When Cl on O's site in SrSnO3 (Cmcm) (site 8f at 0 0.37 0.55) is calculated with r2SCAN with HSE06 band edges (remark: further charges may be stable), the number of singly occupied orbitals in the +1 charge state is 0.00 and the number of singly occupied orbitals in the 0 charge state is 1.
We ran r2SCAN+rVV10 on NaMg4Bi3 (R-3m) and found that its electron density-of-states effective mass is 0.074 m0, its effective density of states in the conduction band at 300 K is 5e+17 cm⁻³, its gap to the next-higher conduction band is 0.70 eV, its hole mass is 0.72 m0, its mdh* is 1.3 m0 and its VB effective density of states at 300 K is 3.6e+19 cm⁻³.
We ran r²SCAN on the Ca-Cd-In compound Ca4Cd3In (I4/mmm, tetragonal) and found that its g(EF) is 0.54 per eV per atom.
We ran a dielectric-dependent hybrid + spin-orbit coupling on the Y0.5Bi0.5LuO3/BaHf0.75Sn0.25O3 interface (substrate: BaSnO3(001)) (remark: this method failed a lab check: barrier for electrons) and found that its barrier height for electrons going from the first layer to the second layer is 0.419 eV.
We ran r²SCAN on the Ca-Mg compound Ca2Mg7 (R-3m, rhombohedral) and found that its bulk modulus K is 33 GPa.
We ran r2SCAN+rVV10 on C10H12I2N2 (P-1) and found that its hull distance is 164 meV per atom, its cohesive energy is 4.64 eV/atom, its density ρ is 2.30 g/cc and its formation energy per atom including spin-orbit coupling is -0.114 eV/atom.
When the Mg-Pd-Sn compound Mg2Pd8Sn (C2/m, monoclinic) is calculated with r²SCAN, the orbital-resolved DOS at EF for Pd 4d (eV⁻¹ per Pd atom) is 0.27, the orbital-resolved DOS at EF for Sn 5s (eV⁻¹ per Sn atom) is 0.099 and the orbital-resolved DOS at EF for Sn 5p (eV⁻¹ per Sn atom) is 0.41.
We ran r²SCAN on Ag6TeO12 (R-3) and found that its formation energy is -0.1 eV/atom.
When MnTeO4 (P2/c, monoclinic) is calculated with r2SCAN+U, the largest sphere-integrated spin magnetisation is 4.17 μB.
We ran r²SCAN on Ti3NbC2As2 (P3m1, trigonal) and found that its C11 is 267 GPa, its C12 is 141 GPa, its C13 is 140 GPa, its C33 is 329 GPa, its C44 is 167 GPa and its C14 is -7.3 GPa.
When the Hf-Ni-Ga compound HfNiGa (P-62m, hexagonal) is calculated with r²SCAN, the dν/dP of the highest-wavenumber mode is 3.0 cm-1/GPa, the mode Grüneisen parameter γ(ω_max) is 2.02, the lowest mode Grüneisen constant from 50 cm-1 upwards is 1.2 and the B0 is 163 GPa.
When the molybdenum niobium carbide MoNbC2 (P-6m2, hexagonal) (pressure: 5 GPa) is calculated with revTPSS, the density of electronic states g(E) within roughly 0.2 eV on either side of the Fermi level is 0.417 states/eV per atom and the mean Fermi velocity ⟨vF⟩ is 4.308 10⁵ m/s.
We ran r2SCAN+rVV10 on C4H16ClI5N8S4 (P2_1/c, monoclinic) and found that its zz component of the Cl electric-field-gradient tensor in its principal axis system is -4.22 ×10²¹ V/m², its EFG asymmetry (Cl) is 0.05, its magnitude of e²qQ/h at the Cl site is 8.33 MHz and its Cl NQR frequency ν_NQR (highest line) is 4.17 MHz.
When the Mo-Au compound MoAu5 (Cmmm, orthorhombic) is calculated with r2SCAN+rVV10 (remark: not the ground state), the formation energy is 0.2 eV/atom.
When Ba7In2Se6F8 (C2/m, monoclinic) is calculated with r²SCAN, the bulk modulus K is 42 GPa.
When beta-lead(IV) oxide (P4_2/mnm, tetragonal) (+1.5% (110) biaxial strain, out-of-plane dimension fixed) is calculated with PET-MAD-S 1.6+D3(BJ) (machine-learned potential), the lowest optical phonon frequency at Γ (imaginary shown as negative) is 72.93 1/cm.